{"compound": "Fe7Pt", "space_group": "Im-3m", "method": "r2SCAN meta-GGA", "K0 [GPa]": 196}
{"compound": "Sn2TeSe", "space_group": "P21", "method": "r²SCAN+rVV10", "mass density [g/cm³]": 6.17, "E_hull (compound itself excluded from the hull) [meV atom⁻¹]": 18, "cohesion energy [eV atom⁻¹]": 3.40}